DFT results

Mg₂CdZnS₄ (magnesium cadmium zinc sulfide) (space group I4̄2m), Al incorporated on the Zn sublattice by HSE06 hybrid DFT => charge-state transition level (+1/0) referenced to the VBM 3.40 eV, charge-state transition level (+1/0) under the CBM 0.06 eV
Li₄TlSbO₆ (space group C2/m) by HSE06 hybrid DFT => calculated bandgap energy 2.81 eV
ferroelectric LiNbO₃ (space group R3c), H interstitial defect by r²SCAN with HSE06 band edges => full width at half maximum of the emission band at 300 K for hole capture at charge 0 0.60 eV
HfCoGa5 (space group P4/mmm) by r2SCAN meta-GGA => volume per atom 15.7 Å^3/atom
LuMoO₄ (lutetium molybdenum oxide) (space group C2/c) by r²SCAN0 => maximum atomic magnetic moment μ_max 0.47 μ_B, μ_0M 0.00 T, energy of the lowest non-ferromagnetic order relative to the ferromagnetic state -3 meV per magnetic atom
intermetallic Ca₂PdGa₃ (space group Fmmm) by r2SCAN meta-GGA => ε_1 at 633 nm -5.6, imaginary part of the dielectric constant at a wavelength of 633 nm 12
SnAl₄O₇ (tin aluminum oxide) (space group Pmn2₁), Bi incorporated on the Sn sublattice, 1/4 substitution by r2SCAN meta-GGA (remark: doubtful: the cell isn't fully relaxed) => substitutional energy 2.01 eV
intermetallic Au₂Zn₃ (space group Cmcm) by r2SCAN meta-GGA => calculated E_gap with SO coupling 0.00 eV
anti-Ruddlesden–Popper Ba₄As₂O (space group I4/mmm), holes by r²SCAN+SOC (remark: The undoped crystal's own electrons and holes change the coefficient by 10 μV/K or more up to 10¹⁸ per cm³ at 900 K, and the second set's often at heavier doping and lower temperature too. Those values hang on the gap, and on giving electrons and holes the same relaxation time. r2SCAN usually makes a gap too narrow. HSE06 gives these bands a gap of 1.13 eV) => largest ratio of power factor to scattering time at 300 K 9.0 ×10¹⁰ W/(m K² s), largest ratio of power factor to scattering time at 600 K 24 ×10¹⁰ W/(m K² s), largest ratio of power factor to scattering time at 900 K 38 ×10¹⁰ W/(m K² s)
Pnma MoO3(100) on C2/c MgGeO3(110) by r²SCAN+rVV10 => work of separation per unit area 0.325 J/m^2, shortest nearest-neighbor distance across the interface 2.25 Å, interface dipole -0.275 eV
PbYCuO₃ (lead yttrium copper oxide) (space group Cmcm) by r2SCAN meta-GGA => electron density-of-states effective mass 4.7 mₑ, effective conduction band density of states (300 K) 2.5e+20 cm⁻³, ΔE to next CB 0.00 eV, hole effective mass m_p* 1.4 mₑ, m*_DOS,h 3.8 mₑ, effective density of states in the valence band at 300 K 1.9e+20 cm⁻³
Ni2MnTi3(PO4)6 (space group R3) by r²SCAN+U => volume per atom 12.1 Å^3/atom
SrCu₂GeS₄ (space group I4̄2m) by r2SCAN meta-GGA => sulfur electric field gradient (V_zz) 12.2 ×10²¹ V/m², η of the EFG at S 0.71, S quadrupolar coupling magnitude 20.5 MHz, highest NQR transition frequency for S 11.1 MHz
Lu7Te (space group Cmcm) by r2SCAN meta-GGA => partial DOS of Lu 5d states at E_F per eV and Lu atom 0.99, partial DOS of Lu 4f states at E_F per eV and Lu atom 0.002, partial DOS of Te 5s states at E_F per eV and Te atom 0.009, partial DOS of Te 5p states at E_F per eV and Te atom 0.075
intermetallic CoPt₂Al₄ (space group R3̄m) by r2SCAN meta-GGA => closest Pt–Al contact distance 2.53 Å, closest Co–Al contact distance 2.58 Å
Zr5ZnAs3 (space group P63/mcm) by r2SCAN meta-GGA => zinc electric field gradient (V_zz) -1.29 ×10²¹ V/m², η of the EFG at Zn 0.00, Zn quadrupolar coupling magnitude 3.81 MHz, highest NQR transition frequency for Zn 1.14 MHz, arsenic electric field gradient (V_zz) 1.83 ×10²¹ V/m², η of the EFG at As 0.60
Ag₃PS₄ (100) covered by KBr (110), coincidence cell 3 by r²SCAN+rVV10 with HSE06 band edges => valence band lineup (KBr measured from Ag₃PS₄) -1.84 eV, conduction band lineup (KBr measured from Ag₃PS₄) 1.38 eV
Ca₂B₈O₁₃(OH)₂ (space group P1̄) by r2SCAN meta-GGA => C24 0.2 GPa, C25 5.4 GPa, C26 -8.4 GPa, C34 -2.7 GPa, C35 14.6 GPa, C36 -15.8 GPa
KVOF₃ (space group C2/m) by r²SCAN+U => F 2p electron count per atom (filled states) 5.6, normalized first moment of the occupied F 2p projected density of states about the VBM -4.50 eV
Cu₂ZnSiSe₂S₂ (space group Pc) by HSE06 hybrid DFT => calculated bandgap energy 2.54 eV
CoCrN2 (space group R3m) by r2SCAN meta-GGA => reflectance (λ = 450 nm) 47 %, reflectance (λ = 550 nm) 49 %, reflectance (λ = 633 nm) 50 %, reflectance (λ = 650 nm) 49 %
intermetallic CoNi₄ (space group I4/m), applied [110]–[001] shear of +4.5% by r2SCAN meta-GGA => total magnetic moment per atom 0.95 Bohr magnetons per atom
intermetallic RhPtZn₂ (space group Fm3̄m) by PBEsol+SOC => plasma frequency 5.8 eV, r.m.s. band velocity at the Fermi level 0.74 ×10⁶ m/s, ω_log 13 meV, α²F(ω)/ω-weighted RMS phonon energy 17 meV, λ⟨ω²⟩ 27 meV², phonon energy at which the cumulative electron-phonon coupling λ(ω) reaches half its total 14 meV
intermetallic ScNiSn₃ (space group Cmmm) by r2SCAN meta-GGA => volume per atom 22.2 Å^3/atom